Calculated properties

Calculations on CuInVO5 (space group P21/c) with r2SCAN+U (remark: without scattering by spins) yield a r2SCAN+U BTE mean phonon thermal conductivity at 300 K neglecting phonon-isotope scattering of 3.36 W/(m K).